Al6P2As3Sb [Pmm2] by r2SCAN+rVV10 -> formation enthalpy -0.56 eV per atom
SrNbO3 [Pnma], (100) surface, 5.7 Å film by SevenNet-0 (machine-learned potential) -> specific surface energy 0.80 J/m2
PtY2O5 [Cc] by r2SCAN -> atomic volume 13.0 Å^3/atom
RhCoTi6 [I4/mmm] by r2SCAN -> number of electrons in occupied 3d states per Ti atom 2.9, centroid of the occupied Ti 3d PDOS (EF = 0) -1.38 eV, number of electrons in occupied 3d states per Co atom 7.8, centroid of the occupied Co 3d PDOS (EF = 0) -2.34 eV, number of electrons in occupied 4d states per Rh atom 8.3, centroid of the occupied Rh 4d PDOS (EF = 0) -3.60 eV
SiO2 [Cmc21], (110) surface by r2SCAN+rVV10 -> specific surface energy 1.56 J/m2 [measured: SiO2 (amorphous): mean surface energy = 0.259 J/m² (296 K, surface enthalpy, dried precipitated silica gel, heat of solution calorimetry)]
Zn4Ag3Pd [Pmna] by r2SCAN -> mean Bader effective charge QB of Pd -0.45 e, mean Bader effective charge QB of Ag -0.18 e, mean Bader effective charge QB of Zn 0.25 e
KNaYCl5 [C2/c] by r2SCAN + spin-orbit coupling -> r2SCAN Eg w/ SOC 5.32 eV
Sr2Cu4SnAs3 [P-4m2] by r2SCAN -> D(EF) 0.32 per eV per atom
tetragonal Nb5Si3(110) grown on cubic FeNi3(100) by r2SCAN+rVV10 -> work of separation W_sep 4.23 J/m2, minimum interfacial distance 2.25 Å, contact potential difference Φ(Nb5Si3) − Φ(FeNi3) -0.461 eV
FeBaC [P4/nmm] by r2SCAN+rVV10 -> Vzz at the C nucleus 1.37 ×10²¹ V/m², C quadrupolar asymmetry parameter ηQ 0.00
Hf2N [P-3m1] by r2SCAN -> highest phonon energy ħω_max 65 meV
Ir2YB [P6222] by r2SCAN -> formation enthalpy -0.75 eV per atom
Li2PrNpO2Se2 [P4mm] by r2SCAN -> splitting between the top valence band and the next same-spin band 0.00 eV
InWRh2 [P4/mmm] by r2SCAN -> first-neighbor distance r(Rh–W) 2.70 Å, first-neighbor distance r(Rh–In) 2.84 Å
ZnGeN2 [I-42d] by DD-r2SCANH with spin-orbit coupling -> difference between the lowest direct and fundamental band gaps (E_dir − Eg) in DD-r2SCANH 0.00 eV
Ce2PoO2 [I4/mmm] by r2SCAN -> Vzz at the Po nucleus -1.39 ×10²¹ V/m², Po quadrupolar asymmetry parameter ηQ 0.96, Vzz at the O nucleus 0.35 ×10²¹ V/m², O quadrupolar asymmetry parameter ηQ 0.92, size of the O NMR quadrupolar coupling CQ 0.219 MHz, highest NQR transition frequency for O 0.059 MHz
orthorhombic VCaO3 by r2SCAN+U -> highest magnetic moment on any atom 0.76 μ_B, Js 0.00 T, energy of the lowest non-ferromagnetic order relative to the ferromagnetic state -27 meV per magnetic atom
PdSi on Ge(001) by r2SCAN with HSE06 band edges -> barrier height ΦBn 0.65 eV, barrier height ΦBp 0.00 eV
Al5Co4Nb [P4/mmm] by r2SCAN -> D(E) averaged from about 0.2 eV below to about 0.2 eV above EF 0.469 states/eV per atom
MoRh6Pt [P4/mmm] by r2SCAN -> wavelength of the reflectance dip 410 nm, reflectivity at the dip 72 %
Cu2ZnGeSe2S2 [C2] by HSE03 -> atomic volume 20.5 Å^3/atom
a-SiZrOxNy (Si:Zr = 86:14, O:N = 44:56) by r2SCAN+rVV10 (remark: a learned potential made the glass) -> ρ 3.17 g/cm³
Bi2Mg2LiK [P4mm] by LAK -> atomic volume 33.1 Å^3/atom
C8H9N3O2S2 [P-1] by r2SCAN+rVV10 -> avg. Bader vol. (C) 9.1 Å^3, avg. Bader vol. (H) 5.9 Å^3, avg. Bader vol. (O) 18.4 Å^3, avg. Bader vol. (N) 14.6 Å^3, avg. Bader vol. (S) 14.4 Å^3